* C2HfZr2 in C2/m, No. 12: DFT-PBEsol unit-cell volume (Z = 4) 301.2 Å³